{"formula": "γ-Y2Si2O7", "sg": "P21/c", "case": "interstitial Si", "xc": "r2SCAN with HSE06 band edges", "remark": "further charges may be stable", "unpaired electrons (charge +4)": 0.00, "unpaired electrons (charge +2)": 0.00, "unpaired electrons (charge +1)": 1, "unpaired electrons (charge 0)": 0.00, "unpaired electrons (charge -2)": 0.00}
{"formula": "orthorhombic Sr3SiCl2", "sg": "Immm", "xc": "r2SCAN+rVV10 shifted to the HSE06 gap", "calculated onset above band gap [eV]": 0.15, "onset of direct absorption at 10 per μm [eV]": 1.16, "direct absorption at 589 nm [per μm]": 25, "efficiency of an ideal solar cell 0.5 μm thick by direct absorption [%]": 9.5}
{"formula": "monoclinic Ca3Si2N2", "sg": "P21/m", "xc": "DFT-r2SCAN", "formation energy [eV per atom]": -0.98}
{"formula": "triclinic C4H5N3O2", "sg": "P1", "xc": "sX-LDA", "calculated band gap [eV]": 2.92}
{"formula": "FeNi2B", "sg": "Pnma", "case": "+1% biaxial strain in the (001) plane", "xc": "TM", "magnetic moment [μB per atom]": 0.72}
{"formula": "monoclinic Hf20V20C29O", "sg": "C2/m", "case": "nonmagnetic calculation", "xc": "DFT-r2SCAN", "formation energy [eV per atom]": -0.89}
{"formula": "monoclinic CuSO4", "sg": "C2/c", "case": "T = 600 K", "xc": "DFT-r2SCAN", "frequency below which heat is carried in 100 nm grains (50%) [cm-1]": 61, "frequency below which heat is carried in 100 nm grains (90%) [cm-1]": 255}
{"formula": "tetragonal Y2CuAuAl6", "sg": "P4mm", "xc": "PBEsol + SOC", "resistivity rise at 300 K [% per K]": 0.37, "resistivity at 77 K [μΩ cm]": 2.8, "resistivity of 8nm wire along best of three axes at 300 K [μΩ cm]": 40, "current weighted mean free path at 300 K [nm]": 14, "Drude lifetime at 300 K [fs]": 18, "electronic thermal conductivity by Wiedemann Franz at 300 K [W/(m K)]": 41}
{"formula": "triclinic Mn7(PO4)6", "sg": "P-1", "xc": "r2SCAN+U", "electron mass (at 4° from a) [m_e]": 0.94, "electron mass (at 17° from the normal to the ab plane) [m_e]": 3.3, "electron mass (at 2° from the normal to the ac plane) [m_e]": 38}
{"formula": "rhombohedral Ag2Zn5", "sg": "R-3m", "xc": "DFT-r2SCAN", "wavelength (dip in reflectance) [nm]": 540, "reflectance (dip in reflectance) [%]": 71}
{"formula": "Li2U4W4O25", "sg": "C2/c", "xc": "DFT-r2SCAN", "formation energy [eV per atom]": -2.77}
{"formula": "cubic Sr6ZrO8", "sg": "Fm-3m", "case": "H_i", "xc": "r2SCAN with HSE06 band edges", "transition level above valence band (+1/-1) [eV]": 3.70, "transition level below conduction band (+1/-1) [eV]": 1.60}
{"formula": "Mg3Zn4Al2", "sg": "C2/m", "xc": "DFT-r2SCAN", "remark": "metallic, and in good metals electrons carry most of the heat", "bulk over shear modulus": 2.31, "longitudinal sound speed [km/s]": 4.88, "transverse sound speed [km/s]": 2.56, "mean sound speed [km/s]": 2.86, "Debye temperature [K]": 329, "minimum lattice thermal conductivity [W/(m K)]": 0.83}
{"formula": "monoclinic BaMn2O4", "sg": "P21/m", "xc": "r2SCAN+U", "electron mass (along a) [m_e]": 0.80}
{"formula": "cubic Rb2KYF6", "xc": "DFT-r2SCAN", "electrons per atom (filled shells, F 2p)": 5.7, "band centre from the valence band top (filled shells, F 2p) [eV]": -0.58}
{"formula": "orthorhombic Zr2Ni2Sn", "sg": "Cmmm", "xc": "DFT-r2SCAN", "lowest optical phonon at the zone centre (negative if imaginary) [cm⁻¹]": 93.04}
{"formula": "Fr4HgSb2", "sg": "R-3m", "xc": "r2SCAN+rVV10", "formation energy [eV per atom]": -0.54}
{"formula": "orthorhombic HfSnS3", "sg": "Pnma", "case": "S_Sn", "xc": "r2SCAN+rVV10 with HSE06 band edges", "remark": "further charges may be stable", "zero phonon line (electron capture at charge +2) [eV]": 1.44, "relaxation energy (electron capture at charge +2) [eV]": 0.83, "mean phonon energy (electron capture at charge +2) [meV]": 21, "classical barrier to nonradiative capture (electron capture at charge +2) [eV]": 0.12, "emission peak if radiative (electron capture at charge +2) [eV]": 0.62, "emission width at 300 K (electron capture at charge +2) [eV]": 0.50}
{"formula": "trigonal Li3LaAs2", "sg": "P-3m1", "xc": "SevenNet-l3i5 (machine-learned potential)", "volume [Å³ per atom]": 19.4}
{"formula": "tetragonal TiPd3Pt4", "sg": "I4/mmm", "xc": "DFT-r2SCAN", "plasma frequency [eV]": 4.15, "rms Fermi velocity [×10⁵ m/s]": 3.03, "resistivity times mean free path [×10⁻¹⁶ Ω m²]": 11.5, "lowest plasma frequency [eV]": 2.66, "highest plasma frequency [eV]": 4.72, "resistivity times mean free path along best axis [×10⁻¹⁶ Ω m²]": 9.50}
{"formula": "α-CuGaO2", "xc": "an independent-particle absorption spectrum (r2SCAN, shifted to HSE06's gap)", "long-wave birefringence by independent particles": 0.223, "spread of the onset of absorption between polarisations [eV]": 0.05, "long-wave refractive index by independent particles": 2.13, "electronic permittivity by independent particles": 4.55, "calculated height of the onset of absorption above the band gap [eV]": 2.00}
{"formula": "rhombohedral PtNi3O6", "sg": "R3", "case": "+2% equibiaxial strain in (0001)", "xc": "DFT-r2SCAN", "lowest optical phonon at the zone centre (negative if imaginary) [cm⁻¹]": 177.3}
{"formula": "Ti4Mn4Al", "sg": "P3m1", "xc": "DFT-r2SCAN", "bulk modulus [GPa]": 80}
{"formula": "Ni2FeSe4", "sg": "C2/m", "xc": "r2SCAN + SOC", "orbital moments (spins along b, Ni) [μB]": 0.048}
{"formula": "orthorhombic Sr3O2(PO4)", "sg": "Cmc21", "xc": "DFT-r2SCAN", "electrons per atom (filled shells, P 3p)": 1.1, "band centre from the valence band top (filled shells, P 3p) [eV]": -5.41, "electrons per atom (filled shells, O 2p)": 5.1, "band centre from the valence band top (filled shells, O 2p) [eV]": -2.29}
{"formula": "hexagonal ordered Hf0.5Zr0.5As", "sg": "P-6m2", "xc": "DFT-r2SCAN", "formation energy [eV per atom]": -1.24}
{"formula": "orthorhombic LiY6Al5", "sg": "Cmmm", "xc": "DFT-r2SCAN", "mean Bader basin volume (Li) [Å³]": 3.9, "mean Bader basin volume (Y) [Å³]": 18.8, "mean Bader basin volume (Al) [Å³]": 33.5}
{"formula": "orthorhombic EuPdPb2", "sg": "Cmcm", "xc": "DFT-r2SCAN", "mean Bader charge (Eu) [e]": 1.28, "mean Bader charge (Pd) [e]": -0.76, "mean Bader charge (Pb) [e]": -0.26}
{"formula": "BaF2(111) deposited on ScAl3N4(010) [wurtzite (11-20)]", "xc": "r2SCAN+rVV10", "work of separation [J/m²]": 1.29, "shortest distance across [Å]": 1.80, "interface dipole [eV]": -1.35}
{"formula": "monoclinic Zn2Ti3O8", "sg": "C2/m", "case": "p-type transport", "xc": "HSE06 + SOC", "highest power factor over relaxation time (300 K) [×10¹⁰ W/(m K² s)]": 19, "highest power factor over relaxation time (600 K) [×10¹⁰ W/(m K² s)]": 31, "highest power factor over relaxation time (900 K) [×10¹⁰ W/(m K² s)]": 35}
{"formula": "hexagonal Ti4Al3", "sg": "P6/mmm", "case": "strained +3% in shear between [1-100] and [0001]", "xc": "DFT-HSE06", "calculated band gap [eV]": 0.00}
{"formula": "Ti4AlCO2", "sg": "P63/mmc", "xc": "DFT-r2SCAN", "field gradient Vzz (O) [×10²¹ V/m²]": -0.47, "field gradient's asymmetry (O)": 0.00, "quadrupole coupling size (O) [MHz]": 0.290, "highest NQR line (O) [MHz]": 0.087}